[EAM (force field)] intermetallic NiAu3 (No. 123), under biaxial strain of -4.5% in the (001) plane (remark: without LO-TO splitting): ω_max(Γ) = 196 cm⁻¹
[strained cells' stresses (r2SCAN+rVV10)] Hf2N2S (No. 71): longitudinal modulus CL as entered in AMSET = 243 GPa
[DFT-HSE06] MgAu5Ag2 (C2/m): D(E) averaged from about 0.4 eV below to about 0.4 eV above EF = 0.239 states/eV per atom
[DFT-r2SCAN] Sc5Te3 (scandium telluride) (No. 193): shear modulus of elasticity = 30.7 GPa, elastic modulus (E) = 81.0 GPa, Poisson ratio = 0.32, crystal density = 5.54 g/cm^3, bulk modulus B = 74.4 GPa, elastic anisotropy (universal index) = 0.71
[DFT-r2SCAN] TmNiAl4 (Cmcm): Tm 5d electron count per atom (filled states) = 2.4, occupied Tm 5d band centre relative to EF = -2.66 eV, Ni 3d electron count per atom (filled states) = 8.9, occupied Ni 3d band centre relative to EF = -2.65 eV, Al 3p electron count per atom (filled states) = 2.2, occupied Al 3p band centre relative to EF = -3.64 eV
[DFT-r2SCAN] ordered ScGa0.25Al0.75 (No. 166): 450 nm reflectance = 55 %, 550 nm reflectance = 60 %, 633 nm reflectance = 61 %, 650 nm reflectance = 61 %
[DFT-r2SCAN] intermetallic MgIn2Ga (No. 123): nearest-neighbour spacing d(In–In) = 3.15 angstrom, nearest-neighbour Mg–Ga distance = 3.15 angstrom
[DFT-r2SCAN] Sc2SbSe (Pnma) (remark: metallic, and in good metals electrons carry most of the heat): ratio of bulk to shear moduli (K/G) = 1.62, compressional wave velocity = 5.20 km/s, transverse acoustic velocity = 3.03 km/s, mean acoustic wave velocity = 3.36 km/s, θD = 349 K, minimum phonon thermal conductivity = 0.77 W/m-K
[DFT-r2SCAN] Cu2MgSiSe2S2 (Fmm2): stiffness coefficient c11 = 123 GPa, stiffness coefficient c12 = 43.3 GPa, stiffness coefficient c13 = 62.6 GPa, stiffness coefficient c22 = 124 GPa, stiffness coefficient c23 = 56.0 GPa, stiffness coefficient c33 = 91.5 GPa
[r2SCAN+U] Na2Ta4O11 (sodium tantalum oxide) (No. 167), spin polarization neglected: shear modulus of elasticity = 58 GPa, elastic modulus (E) = 156 GPa
[r2SCAN+rVV10] C26H36NiO4P2 (No. 2): conduction-band effective mass = 4.50 m0
[r2SCAN+rVV10] HfRuTe4 (hafnium ruthenium telluride) (No. 62), (101) face: E_surf = 0.7 J/m2
[DFT-r2SCAN] Y5GeSe4 (No. 87): electric field gradient Vzz at Ge = 3.17 ×10²¹ V/m², asymmetry parameter η of the Ge EFG tensor = 0.00, Ge NQCC (absolute value) = 15.0 MHz, frequency of the uppermost Ge NQR line = 2.51 MHz, electric field gradient Vzz at Se = 1.62 ×10²¹ V/m², asymmetry parameter η of the Se EFG tensor = 0.43
[DFT-r2SCAN] YPd4As2 (yttrium palladium arsenide) (No. 136): ε2^inter(0.5 eV) = 72, ε2^inter(0.75 eV) = 54, ε2^inter(1 eV) = 39, ε2^inter(1.25 eV) = 25, ε2^inter(1.5 eV) = 19, ε2^inter(2 eV) = 15
[DFT-PBEsol] ordered K0.5Na0.5GeAs (No. 156): bulk modulus B0 = 36 GPa
[DFT-HSE06] ScNiC2 (Amm2), on the lattice of LaNiC2: calculated band-gap energy = 0.0 eV
[DFT-r2SCAN] intermetallic SrCaCuGa (No. 38): mean Bader basin volume V_Bader of Sr = 22.8 Å³, mean Bader basin volume V_Bader of Ca = 17.8 Å³, mean Bader basin volume V_Bader of Cu = 32.5 Å³, mean Bader basin volume V_Bader of Ga = 37.0 Å³
[r2SCAN+rVV10] C11H10Br2N4 (No. 15): energy above hull (E_hull) = 301 meV per atom, crystal binding energy relative to isolated atoms = 4.83 eV atom⁻¹, crystal density = 1.99 g/cm^3
[BEEF-vdW, with its ensemble's spread] intermetallic Fe2VSn (No. 225): E_form = 0.0 eV atom⁻¹
[DFT-r2SCAN] intermetallic Nb4Mo3Cr (No. 123): bulk modulus B0 = 199 GPa
[r2SCAN+U] MgGa2VO6 (P1): average Bader charge of Mg = 1.76 e, average Bader charge of Ga = 1.99 e, average Bader charge of V = 2.23 e, average Bader charge of O = -1.33 e
[DFT-r2SCAN] Gd3SbO3 (No. 12), 600 K: cubic force at classical thermal amplitudes (% of harmonic) = 24, % of heat-carrying phonon scattering from 4ph processes = 18, percent of lattice heat conduction due to interband phonon tunneling = 23
[r2SCAN+rVV10 with HSE06 band edges] platinum diselenide (0001) on AlInAs2 (100) [zincblende (110)] (remark: this method failed a lab check: a barrier's change between two metals on one substrate): n-type Schottky barrier height = 0.85 eV, p-type Schottky barrier height = 0.55 eV
[DFT-HSE06] magnesium metasilicate (MgSiO3) (No. 12), under biaxial strain of +1.6% in the (001) plane: calculated lowest direct bandgap = 6.585 eV [observed: unstrained MgSiO3 (enstatite, Pbca): band gap = 8.8 eV (300 K, normal-incidence specular reflectance)]
[DFT-r2SCAN] Sn3(AsO4)F3 (No. 146) (remark: has imaginary modes): lowest phonon frequency ω_min (imaginary shown as negative) = -16 cm⁻¹, largest phonon frequency in the Brillouin zone = 874 cm⁻¹, highest zone-center longitudinal optical phonon frequency = 874 cm⁻¹
[r2SCAN+rVV10] SbSiTe3 (R-3) (remark: without LO-TO splitting): ω_max(Γ) = 497 cm⁻¹
[DFT-r2SCAN] intermetallic Ni6ZnAl3 (No. 11): nickel 3d density of states at the Fermi energy per eV per nickel atom = 0.53, zinc 3d density of states at the Fermi energy per eV per zinc atom = 0.010, aluminum 3p density of states at the Fermi energy per eV per aluminum atom = 0.23
[DFT (LDA)] MoSi2-type Ti2Pd (I4/mmm), +1.5% biaxial strain in the (110) plane: wavenumber of the lowest-lying optical phonon at the Brillouin zone centre (negative if imaginary) = 146.4 cm⁻¹
[r2SCAN+rVV10 shifted to the HSE06 gap] Rb2SeCl6 (No. 225): photon energy at which the direct absorption coefficient reaches 10 μm⁻¹ = 3.47 eV, direct absorption coefficient at 589 nm = 0.00 per μm, ideal solar cell efficiency for a 0.5 μm thick absorber with direct absorption only = 1.6 %
[HSE06+SOC] LiAlTe2 (I-42d), electrons: (S²σ/τ)_max at T = 300 K subject to abs(S) ≥ 100 μV/K = 8.7 ×10¹⁰ W/(m K² s), (S²σ/τ)_max at T = 600 K subject to abs(S) ≥ 100 μV/K = 37 ×10¹⁰ W/(m K² s)
[r2SCAN shifted to the HSE06 gap] olivine-type LiMgAsO4: refractive index na at 589 nm = 1.69, real part of the refractive index for E ∥ b at 589 nm = 1.68, refractive index for 589 nm light polarised parallel to the c-axis = 1.75
[r2SCAN shifted to the HSE06 gap] Ba3LaInO6 (barium lanthanum indium oxide) (No. 167): photon energy at which the direct absorption coefficient reaches 1 μm⁻¹ = 4.80 eV, calculated excess of the optical onset over the energy gap = 0.24 eV, photon energy at which the direct absorption coefficient reaches 10 μm⁻¹ = 5.17 eV, direct absorption coefficient at 589 nm = 0.00 per μm, ideal solar cell efficiency for a 0.5 μm thick absorber with direct absorption only = 0.0 %